Within HSE06, GeSi6C (space group R3m, no. 160) (under 15 GPa pressure) is found to have a volume per atom of 16.1 A^3/atom. β-Al0.25Ga1.75O3/β-Al0.25In0.25Ga1.5O3 on β-Al0.25Ga1.75O3(001) was studied in a dielectric-dependent hybrid + spin-orbit coupling, where its conduction-band offset (second layer minus the first layer) equals -0.216 eV, its calculated bandgap of the first layer equals 5.297 eV and its calculated bandgap of the second layer equals 5.082 eV.